Computed values

Task: estimate the r2SCAN meta-GGA result for Ca4Al6PoO12 (I-43m).
Answer: highest NQR line (O) 0.412 MHz

Q: What does r2SCAN+rVV10 give for Fr2LiTlCl6 (Fm-3m, no. 225)?
A: The highest NQR line (Cl) is 14.6 MHz.

Q: What does r2SCAN+rVV10 give for Cs2SrCaCl6 (Fm-3m, no. 225)?
A: The highest NQR line (Cl) is 2.05 MHz.